Simulation summary

Formula; Space group; Theory; Remark; Result
tetragonal Ag6SiSO8; I41/amd, no. 141; MACE-MPA-0 (machine-learned potential); -; conventional cell volume (64 atoms) 914.3 Å³
monoclinic Ga2SnGeO2(BO3)2; P21/m, no. 11; r2SCAN+rVV10; -; "conventional cell volume 328.4 Å³; number of formula units Z 2; volume per atom 11.73 Å³"
tetragonal La2Cu2In; P4/mbm, no. 127; PBE; -; "conventional cell volume 246.1 Å³; number of formula units Z 2"
orthorhombic TaMoAsP; Imm2, no. 44; r2SCAN; -; conventional cell volume (8 atoms) 127.3 Å³
hexagonal V2SeTe; P-6m2, no. 187; PET-OMat-S (machine-learned potential); not the ground state; "conventional cell volume 80.39 Å³; number of formula units Z 1"
tetragonal Ga3Al2As5; I-4m2, no. 119; r2SCAN; -; conventional cell volume (20 atoms) 456.0 Å³
rhombohedral Cs2ScInBr6; R-3, no. 148; r2SCAN+rVV10; -; conventional cell volume (hexagonal axes, 30 atoms) 1104 Å³
trigonal Pt2SSe2Te; P3m1, no. 156; rVV10; -; "conventional cell volume 138.6 Å³; number of atoms in the cell 6"
tetragonal Zr2NiAu; P4mm, no. 99; r2SCAN; -; "conventional cell volume 72.87 Å³; number of formula units Z 1"
WN; P63mc; PET-OMat-S (machine-learned potential); -; "conventional cell volume 163.7 Å³; number of atoms in the cell 16"
cubic perovskite sodium tantalate; -; r2SCAN; -; "conventional cell volume 61.37 Å³; number of atoms in the cell 5"
tetragonal K2ZnSiS4; I-4, no. 82; PET-OMAD-S (machine-learned potential); -; conventional cell volume (16 atoms) 382.9 Å³